DFT results

YZrRu2 [Fm-3m] by r2SCAN => formation energy -0.51 eV per atom
Bi4SnTe4 [C2/m] by PET-OMAD-S (machine-learned potential) => formation energy -0.12 eV per atom